We ran r2SCAN+rVV10 on C2H4N4 (Cc) and found that its mean Bader charge on carbon atoms is 0.53 e, its mean Bader charge on hydrogen atoms is 0.20 e and its mean Bader charge on nitrogen atoms is -0.47 e. When MgNiP (P4/nmm) is calculated with r2SCAN meta-GGA, the mean Bader charge on magnesium atoms is 1.64 e, the mean Bader charge on nickel atoms is -0.15 e and the mean Bader charge on phosphorus atoms is -1.49 e. We ran r2SCAN meta-GGA on Cu4Zr7S16 (R3m) and found that its mean Bader charge on copper atoms is 0.60 e, its mean Bader charge on zirconium atoms is 2.17 e and its mean Bader charge on sulfur atoms is -1.10 e. When intermetallic Nb₃Mo (Fm3̄m) is calculated with r2SCAN meta-GGA, the mean Bader charge on niobium atoms is 0.24 e and the mean Bader charge on molybdenum atoms is -0.73 e. When TaIrS4 (Pmn21) is calculated with r2SCAN+rVV10, the mean Bader charge on iridium atoms is 0.45 e, the mean Bader charge on tantalum atoms is 2.11 e and the mean Bader charge on sulfur atoms is -0.64 e. We ran r2SCAN meta-GGA on intermetallic CaPdZn (P6̄2m) and found that its mean Bader charge on calcium atoms is 1.35 e, its mean Bader charge on palladium atoms is -1.26 e and its mean Bader charge on zinc atoms is -0.09 e. We ran r2SCAN+U on Co₄InO₈ (cobalt indium oxide) (Cm) and found that its mean Bader charge on cobalt atoms is 1.54 e, its mean Bader charge on indium atoms is 1.96 e and its mean Bader charge on oxygen atoms is -1.01 e. We ran r2SCAN meta-GGA on SrPd₆Sb₄ (strontium palladium antimonide) (P6̄m2) and found that its mean Bader charge on strontium atoms is 1.38 e, its mean Bader charge on palladium atoms is -0.36 e and its mean Bader charge on antimony atoms is 0.19 e. We ran r2SCAN+rVV10 on Ca₃Br₅Cl (Cmmm) and found that its mean Bader charge on calcium atoms is 1.58 e, its mean Bader charge on bromine atoms is -0.79 e and its mean Bader charge on chlorine atoms is -0.82 e. We ran r2SCAN+rVV10 on Sr3Ca5Te8 (R-3m) and found that its mean Bader charge on strontium atoms is 1.47 e, its mean Bader charge on calcium atoms is 1.49 e and its mean Bader charge on tellurium atoms is -1.48 e. When intermetallic Ti₃Co₂Sn₃ (P6̄2m) is calculated with r2SCAN meta-GGA, the mean Bader charge on titanium atoms is 1.25 e, the mean Bader charge on cobalt atoms is -0.99 e and the mean Bader charge on tin atoms is -0.59 e. We ran r2SCAN meta-GGA on EuAmV₂O₈ (europium americium vanadium oxide) (I4̄m2) and found that its mean Bader charge on europium atoms is 2.11 e, its mean Bader charge on americium atoms is 2.32 e, its mean Bader charge on vanadium atoms is 2.26 e and its mean Bader charge on oxygen atoms is -1.12 e. When intermetallic CaSn₂ (Cmmm) is calculated with r2SCAN meta-GGA, the mean Bader charge on calcium atoms is 1.31 e and the mean Bader charge on tin atoms is -0.66 e. We ran r2SCAN meta-GGA on CaSiO3 (C2/m) and found that its mean Bader charge on calcium atoms is 1.64 e, its mean Bader charge on silicon atoms is 3.31 e and its mean Bader charge on oxygen atoms is -1.65 e. We ran r2SCAN meta-GGA on Sc2TiGaC (P4/mmm) and found that its mean Bader charge on scandium atoms is 1.54 e, its mean Bader charge on titanium atoms is 1.28 e, its mean Bader charge on gallium atoms is -2.02 e and its mean Bader charge on carbon atoms is -2.34 e. We ran r2SCAN meta-GGA on MgNi₃Si₂ (magnesium nickel silicide) (P6/mmm) and found that its mean Bader charge on magnesium atoms is 1.66 e, its mean Bader charge on nickel atoms is -0.61 e and its mean Bader charge on silicon atoms is 0.09 e. We ran r2SCAN meta-GGA on Ba₂LaB₁₈ (barium lanthanum boride) (P4/mmm) and found that its mean Bader charge on barium atoms is 1.40 e, its mean Bader charge on lanthanum atoms is 1.82 e and its mean Bader charge on boron atoms is -0.26 e. When MgZnNiMnTi₄O₁₂ (P1) is calculated with r2SCAN+U, the mean Bader charge on magnesium atoms is 1.77 e, the mean Bader charge on zinc atoms is 1.39 e, the mean Bader charge on nickel atoms is 1.36 e, the mean Bader charge on manganese atoms is 1.58 e, the mean Bader charge on titanium atoms is 2.35 e and the mean Bader charge on oxygen atoms is -1.29 e. We ran r2SCAN+rVV10 on intermetallic CaSnBi (Cmcm) and found that its mean Bader charge on calcium atoms is 1.34 e, its mean Bader charge on tin atoms is -0.44 e and its mean Bader charge on bismuth atoms is -0.90 e. When AgBiO(AsO₄) (C2/c) is calculated with r2SCAN meta-GGA, the mean Bader charge on silver atoms is 0.76 e, the mean Bader charge on bismuth atoms is 2.32 e, the mean Bader charge on arsenic atoms is 2.80 e and the mean Bader charge on oxygen atoms is -1.17 e. We ran r2SCAN meta-GGA on intermetallic Au₁₀ZnIn₆ (C2/m) and found that its mean Bader charge on gold atoms is -0.54 e, its mean Bader charge on zinc atoms is 0.51 e and its mean Bader charge on indium atoms is 0.81 e. We ran r2SCAN meta-GGA on Li4CrWPo2O12 (P1) and found that its mean Bader charge on lithium atoms is 0.90 e, its mean Bader charge on chromium atoms is 2.23 e, its mean Bader charge on tungsten atoms is 3.12 e, its mean Bader charge on polonium atoms is 2.41 e and its mean Bader charge on oxygen atoms is -1.15 e. We ran r2SCAN meta-GGA on Zr₅C₃N₂ (R3̄m) and found that its mean Bader charge on zirconium atoms is 2.03 e, its mean Bader charge on carbon atoms is -2.12 e and its mean Bader charge on nitrogen atoms is -1.89 e. When Li₂PbI₄ (lithium lead iodide) (C2/m) is calculated with r2SCAN+rVV10, the mean Bader charge on lithium atoms is 0.90 e, the mean Bader charge on lead atoms is 1.02 e and the mean Bader charge on iodine atoms is -0.71 e.